Compound; Space group; System; Method; Remark; Result; experiment
In4PSb3; R3m, No. 160; -; PET-OMAD-S (machine-learned potential); without LO-TO splitting; highest zone-center phonon 294 cm⁻¹; -
Ru; Fm-3m; -0.5% biaxial strain in the (111) plane; EAM (force field); -; "energy relative to the unstrained cell 1.626 meV/atom; mean in-plane stress, positive in tension -3.568 GPa"; -
cinnabar-type HgSe; -; -; r2SCAN+rVV10 and r2SCAN; -; "largest shear thickness coupling k2 12.3 %; largest clamped film e31f 0.86 C/m²; largest harvesting figure 4.1 GPa"; -
Pt5Se4; P21/c; -; DFT-PBEsol; -; formation energy -0.32 eV per atom; formation enthalpy -63.4 kcal/mol (298 K)
AlB4N5; I-4m2, No. 119; +2% uniaxial deformation along [110], cell otherwise fixed; G0W0+BSE; -; "binding energy of the lowest direct exciton 0.370 eV; refractive index at 589 nm with excitons 2.145"; -
BaSrMg2F8; I-4; -; r2SCAN + spin-orbit coupling; -; "valence spin splitting 51 meV; conduction spin splitting 0.00 meV"; -
InCd2Ba6; Fmmm, No. 69; -; DFT (r2SCAN); -; resistivity times mean free path along worst axis 39.0 ×10⁻¹⁶ Ω m²; -
HfTaNb2N4; P4mm; -; PET-OMat-S (machine-learned potential); -; volume 11.1 Å³ per atom; -
AlPtNi4; C2/m, No. 12; -; DFT (r2SCAN); -; "plasma frequency 4.12 eV; rms Fermi velocity 2.91 ×10⁵ m/s; resistivity times mean free path 11.5 ×10⁻¹⁶ Ω m²; lowest plasma frequency 3.69 eV; highest plasma frequency 4.60 eV; resistivity times mean free path along best axis 10.6 ×10⁻¹⁶ Ω m²"; -
In3MgLa12(0 0 1) surface; P4/mmm, No. 123; top layer 2 La, then LaMg; DFT (r2SCAN); -; work function 2.87 eV; -
Mg7Rh; R-3m; -; DFT (r2SCAN); -; volume 19.6 Å³ per atom; -
AlZnNb; Amm2, No. 38; -; DFT (r2SCAN); -; "interband ε2 (3 eV) 16; interband ε2 (5 eV) 13"; -